First-principles data

r2SCAN shifted to the HSE06 gap run on La2MgHfO6 [P21/c] finished: onset of direct absorption at 1 per μm = 6.26 eV, calculated onset above band gap = 0.08 eV, onset of direct absorption at 10 per μm = 6.48 eV, direct absorption at 589 nm = 0.00 per μm, efficiency of an ideal solar cell 0.5 μm thick by direct absorption = 0.0 %
r2SCAN+U shifted to the HSE06 gap run on Li2CoBr4 [P2/m, no. 10] finished: onset of direct absorption at 1 per μm = 4.20 eV, calculated onset above band gap = 0.46 eV, onset of direct absorption at 10 per μm = 4.80 eV, direct absorption at 589 nm = 0.00 per μm, efficiency of an ideal solar cell 0.5 μm thick by direct absorption = 0.0 %
r2SCAN shifted to the HSE06 gap run on Aurivillius-phase SrBi2Nb2O9 [Cmc2_1, no. 36] finished: onset of direct absorption at 1 per μm = 4.29 eV, calculated onset above band gap = 0.65 eV, onset of direct absorption at 10 per μm = 4.67 eV, direct absorption at 589 nm = 0.00 per μm, efficiency of an ideal solar cell 0.5 μm thick by direct absorption = 0.0 %
r2SCAN shifted to the HSE06 gap run on LiTlTcF6 [P-31c] finished: onset of direct absorption at 1 per μm = 4.26 eV, calculated onset above band gap = 0.00 eV, onset of direct absorption at 10 per μm = 5.68 eV, direct absorption at 589 nm = 0.00 per μm, efficiency of an ideal solar cell 0.5 μm thick by direct absorption = 0.0 %
r2SCAN+rVV10 shifted to the HSE06 gap run on C4H6AuClN2 [P-1, no. 2] finished: onset of direct absorption at 1 per μm = 4.48 eV, calculated onset above band gap = 0.05 eV, onset of direct absorption at 10 per μm = 5.07 eV, direct absorption at 589 nm = 0.00 per μm, efficiency of an ideal solar cell 0.5 μm thick by direct absorption = 0.0 %
r2SCAN+rVV10 shifted to the HSE06 gap run on KLiPtBr6 [P312, no. 149] finished: onset of direct absorption at 1 per μm = 2.83 eV, calculated onset above band gap = 0.14 eV, onset of direct absorption at 10 per μm = 2.95 eV, direct absorption at 589 nm = 0.00 per μm, efficiency of an ideal solar cell 0.5 μm thick by direct absorption = 6.5 %
r2SCAN shifted to the HSE06 gap run on BaGa2Ge2O8 [C2/c, no. 15] finished: onset of direct absorption at 1 per μm = 5.55 eV, calculated onset above band gap = 0.22 eV, onset of direct absorption at 10 per μm = 6.11 eV, direct absorption at 589 nm = 0.00 per μm, efficiency of an ideal solar cell 0.5 μm thick by direct absorption = 0.0 %
r2SCAN+rVV10 shifted to the HSE06 gap run on C14H9ClN2O2S [P-1, no. 2] finished: onset of direct absorption at 1 per μm = 3.02 eV, calculated onset above band gap = 0.01 eV, onset of direct absorption at 10 per μm = 3.71 eV, direct absorption at 589 nm = 0.00 per μm, efficiency of an ideal solar cell 0.5 μm thick by direct absorption = 4.2 %
r2SCAN+U shifted to the HSE06 gap run on MgZnMn2O6 [R3, no. 146] finished: onset of direct absorption at 1 per μm = 3.62 eV, calculated onset above band gap = 0.05 eV, onset of direct absorption at 10 per μm = 3.79 eV, direct absorption at 589 nm = 0.00 per μm, efficiency of an ideal solar cell 0.5 μm thick by direct absorption = 0.8 %
r2SCAN+rVV10 shifted to the HSE06 gap run on Cs3RbBr4 [Cmmm, no. 65] finished: onset of direct absorption at 1 per μm = 5.54 eV, calculated onset above band gap = 0.02 eV, onset of direct absorption at 10 per μm = 6.18 eV, direct absorption at 589 nm = 0.00 per μm, efficiency of an ideal solar cell 0.5 μm thick by direct absorption = 0.0 %
r2SCAN+rVV10 shifted to the HSE06 gap run on C6H7NO3 [P21/m] finished: onset of direct absorption at 1 per μm = 4.45 eV, calculated onset above band gap = 0.22 eV, onset of direct absorption at 10 per μm = 4.94 eV, direct absorption at 589 nm = 0.00 per μm, efficiency of an ideal solar cell 0.5 μm thick by direct absorption = 0.0 %
r2SCAN shifted to the HSE06 gap run on LiDy2CuO2Se2 [P-4m2] (remark: 4f levels left out) finished: onset of direct absorption at 1 per μm = 2.99 eV, calculated onset above band gap = 0.05 eV, onset of direct absorption at 10 per μm = 3.92 eV, direct absorption at 589 nm = 0.00 per μm, efficiency of an ideal solar cell 0.5 μm thick by direct absorption = 4.6 %
r2SCAN shifted to the HSE06 gap run on Y(CN2)F [P2_1/m, no. 11] finished: onset of direct absorption at 1 per μm = 4.81 eV, calculated onset above band gap = 0.25 eV, onset of direct absorption at 10 per μm = 5.45 eV, direct absorption at 589 nm = 0.00 per μm, efficiency of an ideal solar cell 0.5 μm thick by direct absorption = 0.0 %
r2SCAN+U shifted to the HSE06 gap run on LiFeF4 [C2/c] finished: onset of direct absorption at 1 per μm = 5.34 eV, calculated onset above band gap = 0.04 eV, onset of direct absorption at 10 per μm = 5.43 eV, direct absorption at 589 nm = 0.00 per μm, efficiency of an ideal solar cell 0.5 μm thick by direct absorption = 0.0 %
r2SCAN+rVV10 shifted to the HSE06 gap run on RbPaOSe2 [P2_1/m, no. 11] finished: onset of direct absorption at 1 per μm = 3.21 eV, calculated onset above band gap = 0.09 eV, onset of direct absorption at 10 per μm = 3.28 eV, direct absorption at 589 nm = 0.00 per μm, efficiency of an ideal solar cell 0.5 μm thick by direct absorption = 2.9 %
r2SCAN+rVV10 shifted to the HSE06 gap run on C5H10CuO6 [P21] finished: onset of direct absorption at 1 per μm = 4.88 eV, calculated onset above band gap = 0.79 eV, onset of direct absorption at 10 per μm = 5.69 eV, direct absorption at 589 nm = 0.00 per μm, efficiency of an ideal solar cell 0.5 μm thick by direct absorption = 0.0 %
r2SCAN shifted to the HSE06 gap run on Cd2Ge7O16 [P-4b2] finished: onset of direct absorption at 1 per μm = 4.42 eV, calculated onset above band gap = 0.12 eV, onset of direct absorption at 10 per μm = 5.63 eV, direct absorption at 589 nm = 0.00 per μm, efficiency of an ideal solar cell 0.5 μm thick by direct absorption = 0.0 %
r2SCAN+rVV10 shifted to the HSE06 gap run on C4H12N2O8P2Zn2 [P-1, no. 2] finished: onset of direct absorption at 1 per μm = 6.83 eV, calculated onset above band gap = 0.66 eV, onset of direct absorption at 10 per μm = 7.38 eV, direct absorption at 589 nm = 0.00 per μm, efficiency of an ideal solar cell 0.5 μm thick by direct absorption = 0.0 %
r2SCAN+U shifted to the HSE06 gap run on CdMnV2O7 [C2] finished: onset of direct absorption at 1 per μm = 2.98 eV, calculated onset above band gap = 0.06 eV, onset of direct absorption at 10 per μm = 3.09 eV, direct absorption at 589 nm = 0.00 per μm, efficiency of an ideal solar cell 0.5 μm thick by direct absorption = 4.6 %
r2SCAN+U shifted to the HSE06 gap run on Cu2MnZr8(PO4)12 [P-1, no. 2] finished: onset of direct absorption at 1 per μm = 4.47 eV, calculated onset above band gap = 0.62 eV, onset of direct absorption at 10 per μm = 6.74 eV, direct absorption at 589 nm = 0.00 per μm, efficiency of an ideal solar cell 0.5 μm thick by direct absorption = 0.0 %
r2SCAN shifted to the HSE06 gap run on Ra3CdNb2O9 [P-3m1, no. 164] finished: onset of direct absorption at 1 per μm = 4.65 eV, calculated onset above band gap = 0.17 eV, onset of direct absorption at 10 per μm = 4.81 eV, direct absorption at 589 nm = 0.00 per μm, efficiency of an ideal solar cell 0.5 μm thick by direct absorption = 0.0 %
r2SCAN shifted to the HSE06 gap run on SrZrO3 [Cmcm] finished: onset of direct absorption at 1 per μm = 5.38 eV, calculated onset above band gap = 0.29 eV, onset of direct absorption at 10 per μm = 5.75 eV, direct absorption at 589 nm = 0.00 per μm, efficiency of an ideal solar cell 0.5 μm thick by direct absorption = 0.0 %
r2SCAN+rVV10 shifted to the HSE06 gap run on Te6O11Br2 [Cmcm, no. 63] finished: onset of direct absorption at 1 per μm = 3.90 eV, calculated onset above band gap = 0.23 eV, onset of direct absorption at 10 per μm = 4.06 eV, direct absorption at 589 nm = 0.00 per μm, efficiency of an ideal solar cell 0.5 μm thick by direct absorption = 0.1 %
r2SCAN+rVV10 shifted to the HSE06 gap run on C12H14Cl4CuF2N2 [P2_1/c, no. 14] finished: onset of direct absorption at 1 per μm = 3.27 eV, calculated onset above band gap = 0.50 eV, onset of direct absorption at 10 per μm = 3.27 eV, direct absorption at 589 nm = 0.00 per μm, efficiency of an ideal solar cell 0.5 μm thick by direct absorption = 2.0 %
r2SCAN+U+rVV10 shifted to the HSE06 gap run on CsCoBr3 [C2/m, no. 12] finished: onset of direct absorption at 1 per μm = 4.08 eV, calculated onset above band gap = 0.19 eV, onset of direct absorption at 10 per μm = 4.34 eV, direct absorption at 589 nm = 0.00 per μm, efficiency of an ideal solar cell 0.5 μm thick by direct absorption = 0.0 %
r2SCAN+rVV10 shifted to the HSE06 gap run on C10H11Cl2N3Pd [P-1, no. 2] finished: onset of direct absorption at 1 per μm = 4.29 eV, calculated onset above band gap = 0.14 eV, onset of direct absorption at 10 per μm = 4.63 eV, direct absorption at 589 nm = 0.00 per μm, efficiency of an ideal solar cell 0.5 μm thick by direct absorption = 0.0 %
r2SCAN shifted to the HSE06 gap run on 54R-ZnS [R3m, no. 160] finished: onset of direct absorption at 1 per μm = 3.41 eV, calculated onset above band gap = 0.03 eV, onset of direct absorption at 10 per μm = 4.60 eV, direct absorption at 589 nm = 0.00 per μm, efficiency of an ideal solar cell 0.5 μm thick by direct absorption = 1.6 %
r2SCAN shifted to the HSE06 gap run on kyawthuite (BiSbO4) finished: onset of direct absorption at 1 per μm = 4.73 eV, calculated onset above band gap = 0.43 eV, onset of direct absorption at 10 per μm = 5.09 eV, direct absorption at 589 nm = 0.00 per μm, efficiency of an ideal solar cell 0.5 μm thick by direct absorption = 0.0 %
r2SCAN shifted to the HSE06 gap run on K2Al(CO3)(PO4) [P2_1/m, no. 11] finished: onset of direct absorption at 1 per μm = 7.94 eV, calculated onset above band gap = 1.00 eV, onset of direct absorption at 10 per μm = 8.90 eV, direct absorption at 589 nm = 0.00 per μm, efficiency of an ideal solar cell 0.5 μm thick by direct absorption = 0.0 %
r2SCAN shifted to the HSE06 gap run on Am(IO3)3 [P2_1/c, no. 14] finished: onset of direct absorption at 1 per μm = 3.49 eV, calculated onset above band gap = 0.06 eV, onset of direct absorption at 10 per μm = 5.55 eV, direct absorption at 589 nm = 0.00 per μm, efficiency of an ideal solar cell 0.5 μm thick by direct absorption = 0.9 %
r2SCAN shifted to the HSE06 gap run on γ0-Li2ZnSiO4 finished: onset of direct absorption at 1 per μm = 6.22 eV, calculated onset above band gap = 0.38 eV, onset of direct absorption at 10 per μm = 6.83 eV, direct absorption at 589 nm = 0.00 per μm, efficiency of an ideal solar cell 0.5 μm thick by direct absorption = 0.0 %
r2SCAN shifted to the HSE06 gap run on Rb2Mg(CO3)2 [R-3m, no. 166] finished: onset of direct absorption at 1 per μm = 7.53 eV, calculated onset above band gap = 1.22 eV, onset of direct absorption at 10 per μm = 8.18 eV, direct absorption at 589 nm = 0.00 per μm, efficiency of an ideal solar cell 0.5 μm thick by direct absorption = 0.0 %